| Formula | Symmetry | Functional | Cell volume per atom [A^3/atom] |
|---|---|---|---|
| C4H12N12Na2O6 | C2/m, No. 12 | r²SCAN+rVV10 | 9.3 |
| LiYMg7Zn15N16 | P3m1, No. 156 | r²SCANh | 10.9 |